compound  space group  functional  remark  result
CsPt2Cd3  P6/mmm  r2SCAN meta-GGA  -  magnetic moment per formula unit 0.00 μB
NpOsPd  P3m1  DFT (PBE)  -  magnetic moment 3.8 μB per formula unit
CsSnBi  Imm2  r2SCAN meta-GGA  -  total magnetic moment per formula unit 0.00 μB
Ce2Se2BrCl  P-4m2  DFT-LDA  another spin order may be lower  net magnetic moment 1.92 μB per formula unit
trirutile-type nickel tantalate  -  PBE0  in its own antiferromagnetic order  total magnetic moment 0.00 μB/formula unit
SbBO4  I41/amd  DFT (PBE)  -  magnetic moment 0.00 μB per formula unit
PtV2Se6  C2/m  HSE06+D3(BJ)  other calculations of this phase find no net moment  net magnetisation 2.42 μB per formula unit
Cs2CeInBr6  Pmmn  r2SCAN+U  -  magnetic moment 1.0 μB per formula unit
CeNiRu2B2  Cmmm  r2SCAN meta-GGA  -  total spin moment 0.41 μB/formula unit
Ca3Mn2V3O12  Ia-3d  r2SCAN+U  -  net magnetic moment 11.0 μB/formula unit
Cr3Pt12Al  P4/mmm  OFR2  -  net magnetic moment 8.20 μB per formula unit
Li3MnNbO6  C2  r2SCAN+U  -  total spin moment per formula unit 3.00 μB
Eu2Co12Ni3Cd2  R-3m  PBE+U  another spin order may be lower  net magnetic moment 5.19 μB/formula unit
BaCrNiAs2  I-4m2  r2SCAN meta-GGA  -  magnetic moment 2.0 μB/formula unit
TiVN2  R-3m  DFT (PBE)  -  magnetic moment 0.00 μB/formula unit
Na2Cu2Mn2Cl11  P-1  r2SCAN+U  -  total magnetic moment per formula unit 7.00 μB
Ca3IrO5  C2/c  r2SCAN meta-GGA  -  magnetic moment per formula unit 0.00 μB
Fe2GeC4  Fd-3m  DFT (PBEsol)  another spin order may be lower  total spin moment per formula unit 2.61 μB
RbTlBr2  R-3m  r2SCAN+rVV10  -  total spin moment per formula unit 0.00 μB
Li3Ca2MoO6  C2/m  r2SCAN+U  -  total magnetic moment 0.00 μB per formula unit
Ru3Rh2  P21/m  r2SCAN meta-GGA  -  total spin moment per formula unit 0.00 μB
rock salt chromium nitride  Fm-3m  r2SCAN+rVV10  not the ground state  net magnetic moment 2.93 μB per formula unit
LuCoPO  P4/nmm  r2SCAN meta-GGA  another spin order may be lower  net magnetic moment 0.51 μB/formula unit
Ca7Ag16CdTe16  P-3m1  HSEsol  -  magnetic moment 0.00 μB/formula unit